Computed values

AuGa7Y2 (P4mm, #99) by r2SCAN -> 4d-projected electron count per Y site in the occupied bands 2.0, occupied Y 4d band center relative to the Fermi level -2.90 eV, 5d-projected electron count per Au site in the occupied bands 9.5, occupied Au 5d band center relative to the Fermi level -5.99 eV, 4s-projected electron count per Ga site in the occupied bands 1.0, occupied Ga 4s band center relative to the Fermi level -7.31 eV
EuHg (R-3m, #166) by r2SCAN -> density of electronic states g(E) within roughly 0.4 eV on either side of the Fermi level 2.742 states/eV per atom, near-EF spin polarization 77.08 %, highest spin moment of any atom 6.612 Bohr magnetons, total energy with respect to the CsCl structure type 167.2 meV atom⁻¹